Calculated properties

At the r2SCAN+U level, Bi2NiPtO6 (R3) (at 300 K) shows a frequency at which the normalised accumulated lattice thermal conductivity for 100 nm crystallites reaches 50% of 51 1/cm and a frequency at which the normalised accumulated lattice thermal conductivity for 100 nm crystallites reaches 90% of 131 1/cm.
At the DFT-r2SCAN level, Li2Si3O7 (Pbcm) (at 600 K) shows a frequency at which the normalised accumulated lattice thermal conductivity for 100 nm crystallites reaches 50% of 147 1/cm and a frequency at which the normalised accumulated lattice thermal conductivity for 100 nm crystallites reaches 90% of 591 1/cm.